Computed values

## tetragonal Hg2UCl5 (I4/mmm)
r²SCAN+rVV10 results
N(EF) including spin-orbit coupling: 0.21 per eV per atom